CsScGeSe₃ [P2₁/m] by r²SCAN+rVV10 => principal component of the electric field gradient at the cesium site -9.19 ×10²¹ V/m², asymmetry parameter η of the Cs EFG tensor 0.62, size of the Cs NMR quadrupolar coupling C_Q 0.762 MHz, highest-frequency Cs NQR line 0.157 MHz, principal component of the electric field gradient at the scandium site -0.23 ×10²¹ V/m², asymmetry parameter η of the Sc EFG tensor 0.89
K3Ca2UTe6 [C2/m] by r²SCAN+rVV10 => principal component of the electric field gradient at the calcium site 0.27 ×10²¹ V/m², asymmetry parameter η of the Ca EFG tensor 0.28, size of the Ca NMR quadrupolar coupling C_Q 0.264 MHz, highest-frequency Ca NQR line 0.056 MHz
Ca2Ag5Zn2 [P4/mmm] by DFT-r2SCAN => principal component of the electric field gradient at the zinc site -1.80 ×10²¹ V/m², asymmetry parameter η of the Zn EFG tensor 0.00, size of the Zn NMR quadrupolar coupling C_Q 5.32 MHz, highest-frequency Zn NQR line 1.60 MHz
C13H16N2O2S [P-1] by r²SCAN+rVV10 => principal component of the electric field gradient at the sulfur site 19.8 ×10²¹ V/m², asymmetry parameter η of the S EFG tensor 1, size of the S NMR quadrupolar coupling C_Q 33.2 MHz, highest-frequency S NQR line 19.2 MHz
Ca2AgGaF8 [Cmmm] by DFT-r2SCAN => principal component of the electric field gradient at the silver site 12.3 ×10²¹ V/m², asymmetry parameter η of the Ag EFG tensor 0.97, principal component of the electric field gradient at the calcium site 2.42 ×10²¹ V/m², asymmetry parameter η of the Ca EFG tensor 0.68, size of the Ca NMR quadrupolar coupling C_Q 2.39 MHz, highest-frequency Ca NQR line 0.486 MHz
D023 MnPd₃ [I4/mmm] by DFT-r2SCAN => principal component of the electric field gradient at the manganese site -0.03 ×10²¹ V/m²
PdTiF6 [R-3] by DFT-r2SCAN => principal component of the electric field gradient at the titanium site -0.41 ×10²¹ V/m², asymmetry parameter η of the Ti EFG tensor 0.10, size of the Ti NMR quadrupolar coupling C_Q 2.44 MHz, highest-frequency Ti NQR line 0.522 MHz, principal component of the electric field gradient at the fluorine site 9.47 ×10²¹ V/m², asymmetry parameter η of the F EFG tensor 0.24
Sc₃Ni₂IrSn₃ [P-62m] by DFT-r2SCAN => principal component of the electric field gradient at the scandium site 0.93 ×10²¹ V/m², asymmetry parameter η of the Sc EFG tensor 0.68, size of the Sc NMR quadrupolar coupling C_Q 4.97 MHz, highest-frequency Sc NQR line 1.01 MHz, principal component of the electric field gradient at the nickel site 5.31 ×10²¹ V/m², asymmetry parameter η of the Ni EFG tensor 0.00
Sc₂MgNi₂ [P4/mbm] by DFT-r2SCAN => principal component of the electric field gradient at the scandium site 2.36 ×10²¹ V/m², asymmetry parameter η of the Sc EFG tensor 0.01, size of the Sc NMR quadrupolar coupling C_Q 12.6 MHz, highest-frequency Sc NQR line 2.69 MHz, principal component of the electric field gradient at the magnesium site 1.92 ×10²¹ V/m², asymmetry parameter η of the Mg EFG tensor 0.00
Cs₂VI₂Br₄ [I4/mmm] by r²SCAN+U+rVV10 => principal component of the electric field gradient at the cesium site 2.08 ×10²¹ V/m², asymmetry parameter η of the Cs EFG tensor 0.54, size of the Cs NMR quadrupolar coupling C_Q 0.173 MHz, highest-frequency Cs NQR line 0.036 MHz, principal component of the electric field gradient at the vanadium site 7.87 ×10²¹ V/m², asymmetry parameter η of the V EFG tensor 0.16
K₂Tl₂S₃ [C2/m] by r²SCAN+rVV10 => principal component of the electric field gradient at the potassium site 2.98 ×10²¹ V/m², asymmetry parameter η of the K EFG tensor 0.28, size of the K NMR quadrupolar coupling C_Q 4.35 MHz, highest-frequency K NQR line 2.20 MHz, principal component of the electric field gradient at the thallium site -22.7 ×10²¹ V/m², asymmetry parameter η of the Tl EFG tensor 0.01
PdBe₁₂ [I4/mmm] by DFT-r2SCAN => principal component of the electric field gradient at the palladium site 1.77 ×10²¹ V/m², asymmetry parameter η of the Pd EFG tensor 0.00, size of the Pd NMR quadrupolar coupling C_Q 28.2 MHz, highest-frequency Pd NQR line 8.45 MHz
BaGe [Cmcm] by DFT-r2SCAN => principal component of the electric field gradient at the barium site 3.11 ×10²¹ V/m², asymmetry parameter η of the Ba EFG tensor 0.10, size of the Ba NMR quadrupolar coupling C_Q 17.7 MHz, highest-frequency Ba NQR line 8.87 MHz, principal component of the electric field gradient at the germanium site -12.1 ×10²¹ V/m², asymmetry parameter η of the Ge EFG tensor 0.77
YSc₂Te [Cmcm] by r²SCAN+rVV10 => principal component of the electric field gradient at the tellurium site -7.81 ×10²¹ V/m², asymmetry parameter η of the Te EFG tensor 0.22
Ba2AgIn3Ge4 [P-4m2] by DFT-r2SCAN => principal component of the electric field gradient at the barium site -2.16 ×10²¹ V/m², asymmetry parameter η of the Ba EFG tensor 0.44, size of the Ba NMR quadrupolar coupling C_Q 12.3 MHz, highest-frequency Ba NQR line 6.35 MHz, principal component of the electric field gradient at the silver site -1.60 ×10²¹ V/m², asymmetry parameter η of the Ag EFG tensor 0.00
US₂O₉ [P-1] by DFT-r2SCAN => principal component of the electric field gradient at the uranium site 91.2 ×10²¹ V/m², asymmetry parameter η of the U EFG tensor 0.11
Sr₄Pt₃Ga [Pmm2] by DFT-r2SCAN => principal component of the electric field gradient at the gallium site 7.92 ×10²¹ V/m², asymmetry parameter η of the Ga EFG tensor 0.37, size of the Ga NMR quadrupolar coupling C_Q 32.8 MHz, highest-frequency Ga NQR line 16.7 MHz
CeI₂Br₆ [C2/c] by r²SCAN+rVV10 => principal component of the electric field gradient at the iodine site 176 ×10²¹ V/m², asymmetry parameter η of the I EFG tensor 0.00, size of the I NMR quadrupolar coupling C_Q 2930 MHz, highest-frequency I NQR line 879 MHz
IrZn₂ [I4/mmm] by DFT-r2SCAN => principal component of the electric field gradient at the zinc site -0.50 ×10²¹ V/m², asymmetry parameter η of the Zn EFG tensor 0.00, size of the Zn NMR quadrupolar coupling C_Q 1.46 MHz, highest-frequency Zn NQR line 0.439 MHz
NaTlMnBr₄ [P2₁/m] by r²SCAN+U+rVV10 => principal component of the electric field gradient at the manganese site 1.56 ×10²¹ V/m², asymmetry parameter η of the Mn EFG tensor 0.71, size of the Mn NMR quadrupolar coupling C_Q 12.5 MHz, highest-frequency Mn NQR line 3.47 MHz
Ca₃LaZn₈ [R3m] by DFT-r2SCAN => principal component of the electric field gradient at the lanthanum site -1.60 ×10²¹ V/m², asymmetry parameter η of the La EFG tensor 0.00, size of the La NMR quadrupolar coupling C_Q 7.97 MHz, highest-frequency La NQR line 1.71 MHz
Zr₃TiRu₄ [Pmmm] by DFT-r2SCAN => principal component of the electric field gradient at the titanium site -0.68 ×10²¹ V/m², asymmetry parameter η of the Ti EFG tensor 0.31, size of the Ti NMR quadrupolar coupling C_Q 4.03 MHz, highest-frequency Ti NQR line 0.856 MHz
YRhIr [Imma] by DFT-r2SCAN => principal component of the electric field gradient at the yttrium site -0.61 ×10²¹ V/m², asymmetry parameter η of the Y EFG tensor 0.93, principal component of the electric field gradient at the rhodium site -7.71 ×10²¹ V/m², asymmetry parameter η of the Rh EFG tensor 0.06
Co3TeO8 [R-3m] by r²SCAN+U+rVV10 => principal component of the electric field gradient at the cobalt site 2.51 ×10²¹ V/m², size of the Co NMR quadrupolar coupling C_Q 25.5 MHz, highest-frequency Co NQR line 4.98 MHz, principal component of the electric field gradient at the tellurium site 11.7 ×10²¹ V/m², asymmetry parameter η of the Te EFG tensor 0.00
EuMo₂Ge₂N [P4/mmm] by DFT-r2SCAN => principal component of the electric field gradient at the nitrogen site 2.96 ×10²¹ V/m², asymmetry parameter η of the N EFG tensor 0.00, size of the N NMR quadrupolar coupling C_Q 1.46 MHz, highest-frequency N NQR line 1.10 MHz
CsRe(CN)₃ [Fm-3m] by DFT-r2SCAN => principal component of the electric field gradient at the carbon site -5.32 ×10²¹ V/m², asymmetry parameter η of the C EFG tensor 0.00, principal component of the electric field gradient at the nitrogen site -3.52 ×10²¹ V/m², asymmetry parameter η of the N EFG tensor 0.01, size of the N NMR quadrupolar coupling C_Q 1.74 MHz, highest-frequency N NQR line 1.31 MHz
BaAgZn2 [Pmmn] by DFT-r2SCAN => principal component of the electric field gradient at the zinc site 5.73 ×10²¹ V/m², asymmetry parameter η of the Zn EFG tensor 0.45, size of the Zn NMR quadrupolar coupling C_Q 16.9 MHz, highest-frequency Zn NQR line 4.88 MHz
Y₂BeAlBO₇ [P2₁] by DFT-r2SCAN => principal component of the electric field gradient at the beryllium site -0.30 ×10²¹ V/m², asymmetry parameter η of the Be EFG tensor 0.15, size of the Be NMR quadrupolar coupling C_Q 0.381 MHz, highest-frequency Be NQR line 0.191 MHz, principal component of the electric field gradient at the aluminum site 1.03 ×10²¹ V/m², asymmetry parameter η of the Al EFG tensor 0.56
KIrBeH₆ [P312] by DFT-r2SCAN => principal component of the electric field gradient at the potassium site -3.08 ×10²¹ V/m², asymmetry parameter η of the K EFG tensor 0.00, size of the K NMR quadrupolar coupling C_Q 4.49 MHz, highest-frequency K NQR line 2.25 MHz, principal component of the electric field gradient at the beryllium site 0.64 ×10²¹ V/m², asymmetry parameter η of the Be EFG tensor 0.00
Ca₆GaAl [I4/mmm] by DFT-r2SCAN => principal component of the electric field gradient at the gallium site -1.86 ×10²¹ V/m², asymmetry parameter η of the Ga EFG tensor 0.00, size of the Ga NMR quadrupolar coupling C_Q 7.67 MHz, highest-frequency Ga NQR line 3.84 MHz, principal component of the electric field gradient at the aluminum site -0.61 ×10²¹ V/m², asymmetry parameter η of the Al EFG tensor 0.00
NiRhGa₂ [P4/mmm] by DFT-r2SCAN => principal component of the electric field gradient at the gallium site -3.04 ×10²¹ V/m², asymmetry parameter η of the Ga EFG tensor 0.95, size of the Ga NMR quadrupolar coupling C_Q 12.6 MHz, highest-frequency Ga NQR line 7.17 MHz
Zr3SnC2 [P63/mmc] by DFT-r2SCAN => principal component of the electric field gradient at the tin site -31.3 ×10²¹ V/m², asymmetry parameter η of the Sn EFG tensor 0.00, principal component of the electric field gradient at the carbon site 0.42 ×10²¹ V/m², asymmetry parameter η of the C EFG tensor 0.00